DFT results

[HSEsol] monoclinic In₁₅AlTe₈S₁₆ in Cm: conventional cell volume = 2453 Å³, number of atoms in the cell = 80